[r²SCAN] Eu3ReO6 (P21/c, No. 14): local magnetic moment on Re = 1.08 μ_B
[r²SCAN] ZrTiFe4 (P-3m1): local magnetic moment on Zr = -0.65 μ_B, local magnetic moment on Ti = -1.10 μ_B
[r²SCAN+U] CsMnCrF6 (P312): local magnetic moment on Mn = 4.28 μ_B, local magnetic moment on Cr = 2.43 μ_B, local magnetic moment on F = 0.04 μ_B
[r²SCAN] HfFe4Sb (F-43m, No. 216): local magnetic moment on Hf = -0.63 μ_B, local magnetic moment on Fe = 2.63 μ_B